- Cr3Si-type Nb₃Sb: vdW-DF-cx DOS near E_F (about ±0.4 eV) 0.780 states/eV per atom